First-principles data

[r²SCAN] KCu₇S₄ [P1, no. 1]: first-neighbor distance r(Cu–S) = 2.23 Å, first-neighbor distance r(K–S) = 3.19 Å
[r²SCAN+rVV10] TlYGeCl6 [P312]: first-neighbor distance r(Y–Cl) = 2.64 Å, first-neighbor distance r(Ge–Cl) = 2.66 Å, first-neighbor distance r(Tl–Cl) = 3.15 Å
[r²SCAN] HfTiP₂ [P-3m1, no. 164]: first-neighbor distance r(Ti–P) = 2.45 Å, first-neighbor distance r(Hf–P) = 2.55 Å
[r²SCAN+rVV10] C9H13N5O6 [P-1]: first-neighbor distance r(H–O) = 0.98 Å, first-neighbor distance r(H–N) = 1.02 Å, first-neighbor distance r(C–H) = 1.08 Å, first-neighbor distance r(O–N) = 1.23 Å, first-neighbor distance r(C–O) = 1.24 Å, first-neighbor distance r(C–N) = 1.30 Å